First-principles data

1. Ca2V2O7 [P-1]: derived from HSE06, and from the study of self-trapping (r2SCAN, with the carrier's self-interaction removed), with any spin-orbit correction calculated energy gap, corrected for any spin-orbit coupling, minus the depth of the self-trapped electron state below the CBM 2.76 eV